Se vacancy in TlSbP2Se6 (P21) (site 2a at 0.09 0.7 0.23) was studied in r2SCAN+rVV10 with HSE06 band edges (remark: further charges may be stable), where its spectral width of the emission at T = 300 K (e⁻ capture, initial q = +1) equals 0.39 eV. Within r2SCAN with HSE06 band edges, Ga on the Ge site in potassium germanyl phosphate (Pna2<sub>1</sub>) (crystallographic site 4a located at 0.13, 0.5, 0.56) is found to have a spectral width of the emission at T = 300 K (e⁻ capture, initial q = 0) of 0.70 eV. Eu on the Sr site in SrBe<sub>2</sub>N<sub>2</sub> (I4/mcm) was studied in r2SCAN with HSE06 band edges, where its spectral width of the emission at T = 300 K (e⁻ capture, initial q = +1) equals 0.45 eV. Within r2SCAN with HSE06 band edges, a S monovacancy in antifluorite sodium sulfide (remark: further charges may be stable) is found to have a spectral width of the emission at T = 300 K (e⁻ capture, initial q = +2) of 0.47 eV. An O monovacancy in double perovskite barium yttrium tantalate (Fm-3m) was studied in r2SCAN with HSE06 band edges (remark: further charges may be stable; The perfect crystal gains by a distortion that a defect or a carrier set off in another calculation, so it is probably unstable at 0 K, and these numbers are for the undistorted form), where its spectral width of the emission at T = 300 K (h⁺ capture, initial q = +1) equals 0.63 eV. S on the O site in monoclinic dysprosium oxide (C2/m) (crystallographic site 2a located at 0, 0, 0) was studied in r2SCAN with HSE06 band edges (remark: further charges may be stable), where its spectral width of the emission at T = 300 K (e⁻ capture, initial q = +1) equals 0.46 eV. Within DD-RSH-CAM, the Si interstitial in anatase (titanium dioxide) is found to have a spectral width of the emission at T = 300 K (h⁺ capture, initial q = +3) of 0.84 eV. Br on the Se site in SrAl<sub>2</sub>Se<sub>4</sub> (Cccm) (crystallographic site 8l, atomic coordinates 0.24, 0.92, 0) was studied in r2SCAN+rVV10 with HSE06 band edges (remark: further charges may be stable), where its spectral width of the emission at T = 300 K (h⁺ capture, initial q = -1) equals 0.66 eV. Mg on Cu's site in TlCuThSe3 (Cmcm) was studied in r2SCAN+rVV10 with HSE06 band edges (remark: further charges may be stable), where its spectral width of the emission at T = 300 K (h⁺ capture, initial q = 0) equals 0.32 eV. Within HSE, F on the O site in yttrium scandate (Ibca) (16f lattice site located at 0.11, 0.15, 0.87) is found to have a spectral width of the emission at T = 300 K (h⁺ capture, initial q = 0) of 0.69 eV. An O monovacancy in C-type lutetium oxide was studied in DD-RSH-CAM, where its spectral width of the emission at T = 300 K (h⁺ capture, initial q = +1) equals 0.65 eV. Ni on Zn's site in CaZn3O4 (Cm) (site 2a at 0.24 0 0.89) was studied in r2SCAN with HSE06 band edges (remark: further charges may be stable), where its spectral width of the emission at T = 300 K (h⁺ capture, initial q = 0) equals 0.51 eV. Within HSE, Ag on the In site in indium gallium zinc oxide (R3m) is found to have a spectral width of the emission at T = 300 K (h⁺ capture, initial q = -1) of 0.55 eV. An O monovacancy in SrCa<sub>5</sub>O<sub>6</sub> (C2/m) (on the 8j site with fractional coordinates 0.24, 0.33, 0.75) was studied in r2SCAN with HSE06 band edges (remark: further charges may be stable), where its spectral width of the emission at T = 300 K (e⁻ capture, initial q = +2) equals 0.56 eV. F on the O site in BiMgVO<sub>5</sub> (P2<sub>1</sub>/c) (Wyckoff 4e, x = 0.24, y = 0.03, z = 0.98) was studied in r2SCAN with HSE06 band edges (remark: further charges may be stable), where its spectral width of the emission at T = 300 K (h⁺ capture, initial q = 0) equals 0.67 eV. O on the Bi site in Ca<sub>2</sub>BiF (P2<sub>1</sub>/c) was studied in r2SCAN+rVV10 with HSE06 band edges, where its spectral width of the emission at T = 300 K (h⁺ capture, initial q = 0) equals 0.35 eV. Within r2SCAN with HSE06 band edges, As on the Ge site in barium hexafluorogermanate (R-3m) is found to have a spectral width of the emission at T = 300 K (h⁺ capture, initial q = -1) of 0.87 eV. Within r2SCAN+rVV10 with HSE06 band edges, an Al monovacancy in CdAl<sub>4</sub>Sb<sub>4</sub>S (R3m) (crystallographic site 3a located at 0, 0, 0.79) is found to have a spectral width of the emission at T = 300 K (e⁻ capture, initial q = -1) of 0.27 eV. Cl on the O site in HP-clinoenstatite magnesium metasilicate (8f lattice site located at 0.12, 0.27, 0.13) was studied in r2SCAN with HSE06 band edges (remark: further charges may be stable), where its spectral width of the emission at T = 300 K (h⁺ capture, initial q = -1) equals 1.01 eV. Re on the W site in ordered W<sub>0.875</sub>Mo<sub>0.125</sub>Se<sub>2</sub> (P-6m2) (Wyck. 3k, x/a = 0.83, y/b = 0.17, z/c = 0.5) was studied in r2SCAN+rVV10 with HSE06 band edges, where its spectral width of the emission at T = 300 K (h⁺ capture, initial q = 0) equals 0.25 eV. K on the Ba site in high-temperature barium metasilicate was studied in r2SCAN with HSE06 band edges (remark: further charges may be stable), where its spectral width of the emission at T = 300 K (e⁻ capture, initial q = 0) equals 0.76 eV. I on the Te site in wurtzite magnesium telluride was studied in r2SCAN+rVV10 with HSE06 band edges (remark: further charges may be stable), where its spectral width of the emission at T = 300 K (h⁺ capture, initial q = -1) equals 0.49 eV. Within r2SCAN with HSE06 band edges, N on the O site in chernovite-(Y) (yttrium arsenate) is found to have a spectral width of the emission at T = 300 K (e⁻ capture, initial q = 0) of 0.66 eV. Within r2SCAN with HSE06 band edges, Al on the Ge site in lithium calcium germanate (I-42m) is found to have a spectral width of the emission at T = 300 K (e⁻ capture, initial q = 0) of 0.77 eV. Nb on the Mo site in beta-magnesium molybdate (atomic position 4i: 0.27, 0, 0.91) was studied in r2SCAN with HSE06 band edges, where its spectral width of the emission at T = 300 K (e⁻ capture, initial q = 0) equals 0.62 eV. Within r2SCAN+rVV10 with HSE06 band edges, I on the Se site in Hg<sub>2</sub>P<sub>2</sub>Se<sub>6</sub> (C2/c) (8f lattice site located at 0.21, 0.11, 0.16) (remark: further charges may be stable) is found to have a spectral width of the emission at T = 300 K (h⁺ capture, initial q = -1) of 0.41 eV.